{"compound": "CsMn₄AsTe₃", "space_group": "Amm2", "method": "r2SCAN+rVV10", "largest site-resolved magnetic moment [μ_B]": 4.04, "magnetisation μ0M [T]": 0.00, "magnetic energy difference ΔE = E_other − EFM (lowest-energy other order) [meV per magnetic atom]": -372}
{"compound": "HfTi₂O₅", "space_group": "P2₁", "method": "r2SCAN+U", "formation energy [eV atom⁻¹]": -3.4}